According to r²SCAN, Rb2PbCd2Se4 (rubidium lead cadmium selenide) in C2/m (at 6 GPa) has a first-shell Cd bond distance (max.) of 2.752 Å and a ΔV/V0 of -14.68 %.